Computed values

r2SCAN gives Mg2Sc2Hf [I4/mmm] a ΔE_f of -0.05 eV per atom.

r2SCAN gives Au5Sb [C2/m] a ΔE_f of 0.09 eV per atom.

TM gives Cd4MgO7Zn2 [Imm2] (remark: doubtful: it includes the strain energy of another functional's geometry) a ΔE_f of -1.35 eV per atom.

r2SCAN+D3(BJ)+SOC predicts that Cd4Po2SSe [Aem2] (remark: doubtful: it includes the strain energy of another functional's geometry) has a ΔE_f of -0.48 eV per atom.

r2SCAN+rVV10 gives Sr2Sn2Bi [P4/mbm] a ΔE_f of -0.73 eV per atom.

r2SCAN+rVV10 gives C10H11CoNO8 [P21] a ΔE_f of -0.64 eV per atom.

r2SCAN gives In2Mg4O8 [P-1] a ΔE_f of -2.26 eV per atom.

rVV10 gives BrN3O3Os [P63mc] a ΔE_f of -0.16 eV per atom.

HSE06 gives GeSn4Te5 [I4] a ΔE_f of -0.22 eV per atom.

PBEsol predicts that MgSnTe [F-43m] has a ΔE_f of 0.07 eV per atom.

r2SCAN predicts that Co3CrSc2 [P63/mmc] has a ΔE_f of -0.12 eV per atom.

r2SCAN predicts that AlCaZn17 [R3m] has a ΔE_f of -0.06 eV per atom.

r2SCAN gives Au2CaGa2Zn2 [R-3m] a ΔE_f of -0.41 eV per atom.

r2SCAN+rVV10 predicts that AgSmTe2 [P3m1] has a ΔE_f of -1.06 eV per atom.

r2SCAN gives CMn2Si2Tm [P4/mmm] a ΔE_f of -0.44 eV per atom.

r2SCAN predicts that SrRh6Sb4 [P-6m2] has a ΔE_f of -0.60 eV per atom.

r2SCAN predicts that Ba2Ca2Cl4FH7Sr2 [Pmm2] has a ΔE_f of -1.71 eV per atom.

WC predicts that Mn3Nb2Si [R-3m] has a ΔE_f of -0.43 eV per atom.

r2SCAN gives CdHg4Se2Te4Zn [C2] a ΔE_f of -0.29 eV per atom.

r2SCAN predicts that MoNb12Sn3 [Pmmm] has a ΔE_f of -0.19 eV per atom.

r2SCAN predicts that F6IRb [R-3] has a ΔE_f of -2.03 eV per atom.

r2SCAN gives Al4Co3CuSi2 [P-3m1] a ΔE_f of -0.41 eV per atom.

r2SCAN predicts that HgGe2Si20P6H6 [R-3] has a ΔE_f of -0.02 eV per atom.

PBEsol predicts that Bi4O12Ra3 [Cmmm] has a ΔE_f of -1.61 eV per atom.